Simulation summary

crystal & symmetry & system & method & remark & result \\
\hline
4H-SiC & P63mc & interstitial Cl, in the growth that favours it most & r²SCAN with HSE06 band edges & - & defect formation energy of the +1 charge state for EF at the valence band edge 8.34 eV; defect formation energy of the 0 charge state for EF at the valence band edge 11.09 eV \\
InS & R3m & In vacancy, site 3a at 0 0 0, in the growth that favours it most & r²SCAN+rVV10 with HSE06 band edges & further charges may be stable & defect formation energy of the +1 charge state for EF at the valence band edge 3.13 eV; defect formation energy of the 0 charge state for EF at the valence band edge 3.07 eV; defect formation energy of the -1 charge state for EF at the valence band edge 3.14 eV; defect formation energy of the -2 charge state for EF at the valence band edge 5.10 eV; defect formation energy of the -3 charge state for EF at the valence band edge 6.80 eV \\
ordered Cd0.2Zn0.8Te0.8Se0.2 & Imm2, No. 44 & cadmium-on-zinc antisite defect (CdZn), defect at 4d (0, 0.2, 0.03), synthesis conditions under which it forms most readily & r²SCAN+rVV10 with HSE06 band edges & - & defect formation energy of the 0 charge state for EF at the valence band edge 0.10 eV \\
orthorhombic lanthanum yttriate & Pnma, No. 62 & zirconium-on-lanthanum substitution (ZrLa), in the growth limit that most favours this defect & r²SCAN with HSE06 band edges & - & defect formation energy of the +1 charge state for EF at the valence band edge -2.95 eV; defect formation energy of the 0 charge state for EF at the valence band edge 2.00 eV; defect formation energy of the -1 charge state for EF at the valence band edge 6.96 eV; defect formation energy of the -2 charge state for EF at the valence band edge 12.07 eV; defect formation energy of the -3 charge state for EF at the valence band edge 17.50 eV \\
ordered In0.875Al0.125P & F-43m, No. 216 & phosphorus-site vacancy (VP), Wyckoff position 16e (0.88, 0.88, 0.88), at the chemical potential limit most favorable to the defect & r²SCAN+rVV10 with HSE06 band edges & - & defect formation energy of the +3 charge state for EF at the valence band edge 1.05 eV; defect formation energy of the +2 charge state for EF at the valence band edge 1.39 eV; defect formation energy of the +1 charge state for EF at the valence band edge 0.98 eV; defect formation energy of the 0 charge state for EF at the valence band edge 2.03 eV; defect formation energy of the -1 charge state for EF at the valence band edge 3.12 eV; defect formation energy of the -2 charge state for EF at the valence band edge 5.05 eV \\
perovskite LaTmO3 & - & thulium self-interstitial (Tm_i), in the growth limit that most favours this defect & r²SCAN with HSE06 band edges & - & defect formation energy of the -3 charge state for EF at the valence band edge 22.80 eV \\
chalcopyrite CdSiAs2 & I-42d & As on Si's site, in the growth that favours it most & r²SCAN with HSE06 band edges & - & defect formation energy of the +1 charge state for EF at the valence band edge 0.13 eV; defect formation energy of the 0 charge state for EF at the valence band edge 1.14 eV; defect formation energy of the -1 charge state for EF at the valence band edge 2.37 eV; defect formation energy of the -2 charge state for EF at the valence band edge 4.32 eV \\
AgBS2 & R3c, No. 161 & silver self-interstitial (Ag_i), in the growth limit that most favours this defect & r²SCAN with HSE06 band edges & further charges may be stable & defect formation energy of the +1 charge state for EF at the valence band edge -0.25 eV; defect formation energy of the 0 charge state for EF at the valence band edge 1.81 eV; defect formation energy of the -1 charge state for EF at the valence band edge 3.78 eV \\
K2AuP & Cmcm, No. 63 & carbon-on-phosphorus substitution (CP), in the growth limit that most favours this defect & r²SCAN+rVV10 with HSE06 band edges & - & defect formation energy of the -1 charge state for EF at the valence band edge 4.12 eV \\
Cd3Te2Se & Cc & Se on Cd's site, site 4a at 0.0 0.24 0.52, in the growth that favours it most & r²SCAN+rVV10 with HSE06 band edges & further charges may be stable & defect formation energy of the +2 charge state for EF at the valence band edge 1.65 eV; defect formation energy of the +1 charge state for EF at the valence band edge 1.68 eV; defect formation energy of the 0 charge state for EF at the valence band edge 1.93 eV; defect formation energy of the -1 charge state for EF at the valence band edge 3.23 eV; defect formation energy of the -2 charge state for EF at the valence band edge 4.44 eV \\
ordered Mg0.25Hg0.25Cd0.5S & I-42m, No. 121 & aluminum-on-magnesium substitution (AlMg), in the growth limit that most favours this defect & r²SCAN+rVV10 with HSE06 band edges & - & defect formation energy of the +1 charge state for EF at the valence band edge -1.56 eV; defect formation energy of the 0 charge state for EF at the valence band edge 0.63 eV; defect formation energy of the -1 charge state for EF at the valence band edge 3.61 eV \\
Ca5Ga2Sb6 & Pbam & Sn on Sb's site, site 4h at 0.02 0.4 0.5, in the growth that favours it most & r²SCAN+rVV10 with HSE06 band edges & - & defect formation energy of the -1 charge state for EF at the valence band edge 0.48 eV \\
Ca3Ge4 & P6_3/m, No. 176 & indium-on-germanium substitution (InGe), 6h position, fractional coordinates 0.37, 0.06, 0.25, optimal growth conditions for forming this defect & r²SCAN with HSE06 band edges & - & defect formation energy of the +1 charge state for EF at the valence band edge 0.85 eV; defect formation energy of the 0 charge state for EF at the valence band edge 0.78 eV; defect formation energy of the -1 charge state for EF at the valence band edge 1.16 eV \\
Cu2AlBS4 & I-4 & S vacancy, in the growth that favours it most & r²SCAN with HSE06 band edges & - & defect formation energy of the -4 charge state for EF at the valence band edge 14.55 eV \\
MgSO4·H2O & C2/c & Cu on Mg's site, in the growth that favours it most & r²SCAN with HSE06 band edges & - & defect formation energy of the -1 charge state for EF at the valence band edge 4.54 eV \\
Cd3Se2S & Cc, No. 9 & selenium-on-sulfur antisite defect (SeS), in the growth limit that most favours this defect & r²SCAN+rVV10 with HSE06 band edges & - & defect formation energy of the 0 charge state for EF at the valence band edge -0.02 eV \\
NdPS & Pnma, No. 62 & chlorine-on-sulfur substitution (ClS), 4c position, (x, y, z) = (0.48, 0.25, 0.69), growth chemical potentials minimizing the defect's E_form & r²SCAN with HSE06 band edges & - & defect formation energy of the +1 charge state for EF at the valence band edge -0.72 eV; defect formation energy of the 0 charge state for EF at the valence band edge 0.02 eV \\
Te2SO7 & Pmn2_1, No. 31 & carbon-on-oxygen substitution (CO), Wyckoff position 2a at (0, 0.36, 0.22), chemical potentials most favourable to the defect & r²SCAN+rVV10 with HSE06 band edges & The perfect crystal gains by a distortion that a defect or a carrier set off in another calculation, so it is probably unstable at 0 K, and these numbers are for the undistorted form & defect formation energy of the +2 charge state for EF at the valence band edge 0.21 eV; defect formation energy of the +1 charge state for EF at the valence band edge 2.26 eV; defect formation energy of the 0 charge state for EF at the valence band edge 4.36 eV; defect formation energy of the -1 charge state for EF at the valence band edge 6.54 eV; defect formation energy of the -2 charge state for EF at the valence band edge 8.98 eV \\
B-Ta2O5 & C2/c & Ge on Ta's site, in the growth that favours it most & r²SCAN with HSE06 band edges & - & defect formation energy of the +1 charge state for EF at the valence band edge 1.78 eV; defect formation energy of the 0 charge state for EF at the valence band edge 2.33 eV; defect formation energy of the -1 charge state for EF at the valence band edge 3.37 eV \\
wurtz-kesterite CZSiS & - & phosphorus-on-silicon substitution (PSi), in the growth limit that most favours this defect & r²SCAN with HSE06 band edges & - & defect formation energy of the +1 charge state for EF at the valence band edge -0.19 eV; defect formation energy of the 0 charge state for EF at the valence band edge 1.47 eV; defect formation energy of the -1 charge state for EF at the valence band edge 3.33 eV; defect formation energy of the -2 charge state for EF at the valence band edge 6.24 eV; defect formation energy of the -3 charge state for EF at the valence band edge 9.55 eV \\
ordered Hf0.75Zr0.25S2 & R-3m, No. 166 & zirconium-site vacancy (VZr), in the growth limit that most favours this defect & r²SCAN+rVV10 with HSE06 band edges & - & defect formation energy of the +2 charge state for EF at the valence band edge 2.62 eV; defect formation energy of the +1 charge state for EF at the valence band edge 3.38 eV; defect formation energy of the 0 charge state for EF at the valence band edge 3.63 eV; defect formation energy of the -1 charge state for EF at the valence band edge 4.95 eV; defect formation energy of the -2 charge state for EF at the valence band edge 5.75 eV; defect formation energy of the -4 charge state for EF at the valence band edge 8.47 eV \\
La4N2Se3 & C2/c & As on Se's site, site 8f at 0.12 0.13 0.54, in the growth that favours it most & r²SCAN+rVV10 with HSE06 band edges & - & defect formation energy of the -1 charge state for EF at the valence band edge 2.10 eV \\
NbO(AsO4) & P4/n, No. 85 & nitrogen-on-oxygen substitution (NO), at (0.05, 0.7, 0.77), Wyckoff 8g, synthesis conditions most conducive to this defect & r²SCAN with HSE06 band edges & further charges may be stable & defect formation energy of the +3 charge state for EF at the valence band edge -1.85 eV; defect formation energy of the +2 charge state for EF at the valence band edge 0.24 eV; defect formation energy of the +1 charge state for EF at the valence band edge 3.16 eV; defect formation energy of the 0 charge state for EF at the valence band edge 4.31 eV; defect formation energy of the -1 charge state for EF at the valence band edge 6.55 eV \\
stannite Cu2CdGeTe4 & - & germanium-on-copper antisite defect (GeCu), in the growth limit that most favours this defect & r²SCAN+rVV10 with HSE06 band edges & further charges may be stable & defect formation energy of the +2 charge state for EF at the valence band edge 1.01 eV; defect formation energy of the +1 charge state for EF at the valence band edge 0.91 eV; defect formation energy of the 0 charge state for EF at the valence band edge 1.57 eV \\
Ag3AuSeS & I213 & S vacancy, in the growth that favours it most & r²SCAN with HSE06 band edges & further charges may be stable & defect formation energy of the 0 charge state for EF at the valence band edge 1.04 eV \\
TlTaS3 & Pnma, No. 62 & titanium-on-tantalum substitution (TiTa), in the growth limit that most favours this defect & r²SCAN with HSE06 band edges & - & defect formation energy of the +1 charge state for EF at the valence band edge 0.00 eV; defect formation energy of the -1 charge state for EF at the valence band edge 0.88 eV \\
rhombohedral silver bismuth diselenide & - & interstitial hydrogen (H_i), in the growth limit that most favours this defect & r²SCAN with HSE06 band edges & - & defect formation energy of the +1 charge state for EF at the valence band edge 1.10 eV; defect formation energy of the 0 charge state for EF at the valence band edge 1.82 eV; defect formation energy of the -1 charge state for EF at the valence band edge 2.58 eV \\
layered perovskite lanthanum dititanate & P2_1, No. 4 & titanium-on-lanthanum antisite defect (TiLa), Wyckoff position 2a at (0.35, 0.54, 0.89), chemical potentials most favourable to the defect & r²SCAN with HSE06 band edges & further charges may be stable & defect formation energy of the +1 charge state for EF at the valence band edge -2.01 eV; defect formation energy of the 0 charge state for EF at the valence band edge 1.48 eV; defect formation energy of the -1 charge state for EF at the valence band edge 6.75 eV \\
β-trisilicon tetranitride & - & interstitial tantalum (Ta_i), in the growth limit that most favours this defect & r²SCAN with HSE06 band edges & - & defect formation energy of the -1 charge state for EF at the valence band edge 12.99 eV; defect formation energy of the -2 charge state for EF at the valence band edge 19.39 eV \\
diarsenic pentoxide & P2_12_12_1, No. 19 & manganese-on-arsenic substitution (MnAs), 4a site at x = 0.12, y = 0.03, z = 0.28, in equilibrium with the competing phases the host would decompose into & r²SCAN with HSE06 band edges & - & defect formation energy of the 0 charge state for EF at the valence band edge 2.20 eV; defect formation energy of the -1 charge state for EF at the valence band edge 5.14 eV; defect formation energy of the -2 charge state for EF at the valence band edge 8.98 eV \\
MgAl2Se4 & R-3m, No. 166 & selenium-on-aluminum antisite defect (SeAl), in the growth limit that most favours this defect & r²SCAN+rVV10 with HSE06 band edges & further charges may be stable & defect formation energy of the +1 charge state for EF at the valence band edge 1.26 eV; defect formation energy of the 0 charge state for EF at the valence band edge 1.26 eV; defect formation energy of the -1 charge state for EF at the valence band edge 2.01 eV; defect formation energy of the -2 charge state for EF at the valence band edge 3.76 eV; defect formation energy of the -3 charge state for EF at the valence band edge 5.44 eV \\
SrAl2S4 & Fddd & Eu on Sr's site, site 8a at 0.12 0.12 0.12, in the growth that favours it most & r²SCAN with HSE06 band edges & - & defect formation energy of the +1 charge state for EF at the valence band edge -1.23 eV; defect formation energy of the 0 charge state for EF at the valence band edge -0.08 eV; defect formation energy of the -1 charge state for EF at the valence band edge 5.08 eV \\